First-principles data

NiLa<sub>2</sub>Si [#160] was studied in r²SCAN (remark: doubtful), where its unscreened plasma frequency along c equals 2.263 eV and its (ρλ)_c equals 34.35 10⁻¹⁶ Ω m².